Simulation summary

formula & space group & method & result \\
\hline
Sc2HfO4I2 & P-3m1 & r²SCAN+D4 & unit cell volume (Z = 1) 154.2 Å³; volume per atom 17.13 Å³ \\
TiIrRhZn & F-43m & PET-OMat-S (machine-learned potential) & unit cell volume (Z = 4) 228.5 Å³ \\
Zn2GaMoN4 & Pmn21 & r2SCAN meta-GGA & unit cell volume (16 atoms) 193.1 Å³ \\
LiPbBr3 & R-3 & r²SCAN+rVV10 & volume of the conventional unit cell (hexagonal axes) 887.7 Å³; number of formula units Z 6; volume per atom 29.59 Å³ \\
SrLaMgTaO6 & P2_1 & r2SCAN meta-GGA & unit cell volume 254.0 Å³; number of atoms in the cell 20; volume per atom 12.70 Å³ \\
Bi2CuSbS5 & Cmc2_1 & r2SCAN meta-GGA & cell volume V (Z = 4) 847.8 Å³ \\
SrPt3Al2 & P6/mmm & GGA-PBEsol & cell volume V 107.8 Å³; number of formula units Z 1 \\
tricesium hexafluoroscandate & Fm-3m & DFT-LDA & volume of the unit cell 828.4 Å³; number of atoms in the cell 40 \\
MgLa2Ge2 & P4/mbm & BLYP & volume of the conventional unit cell 276.0 Å³; number of formula units Z 2; volume per atom 27.60 Å³ \\
monoclinic chromous sulfide & - & PBE+U & volume of the conventional unit cell 146.5 Å³; number of formula units Z 4 \\
CsRbCa2Bi2 & P4mm & DFT-LDA & unit cell volume (6 atoms) 242.8 Å³ \\
B2 TiCo & Pm-3m & GGA-PBE & unit cell volume 26.45 Å³; number of atoms in the cell 2 \\
In4NPAs2 & Pm & GGA-PBE & conventional cell volume 199.2 Å³; number of formula units Z 1 \\
MnNi6Zn3 & P21/m & r2SCAN meta-GGA & cell volume 229.2 Å³; number of formula units Z 2 \\
Pd7Zn & I4/mmm & r2SCAN meta-GGA & unit cell volume 235.2 Å³; number of atoms in the cell 16 \\
Mg2Co2Ga3 & C2/m & SevenNet-l3i5 (machine-learned potential) & cell volume V (Z = 2) 218.9 Å³ \\
Mg6AgSn & P-6m2 & r2SCAN meta-GGA & cell volume 168.3 Å³; number of formula units Z 1; volume per atom 21.04 Å³ \\
paraelectric lithium metaniobate & - & SevenNet-0+D3(BJ) (machine-learned potential) & cell volume V (hexagonal axes) 326.2 Å³; number of atoms in the cell 30 \\
orthorhombic lithium gallium disulfide & - & r²SCAN+rVV10 & unit cell volume 316.5 Å³; number of formula units Z 4; volume per atom 19.78 Å³ \\
TiSi5C6 & P3m1 & GFN1-xTB (tight binding) & cell volume V 135.5 Å³; number of atoms in the cell 12; volume per atom 11.29 Å³ \\
CaNiPCl & I-4m2 & MACE-MPA-0 (machine-learned potential) & unit-cell volume 340.4 Å³; number of formula units Z 4 \\
Re3TcC2 & Pmc21 & r2SCAN meta-GGA & unit cell volume (Z = 2) 137.4 Å³ \\
CePd2Si2 & I4/mmm & SevenNet-0 (machine-learned potential) & cell volume (10 atoms) 177.7 Å³ \\
β-strontium carbodiimide & R-3m & PET-OMat-S (machine-learned potential) & unit cell volume (hexagonal axes) 212.1 Å³; number of atoms in the cell 12 \\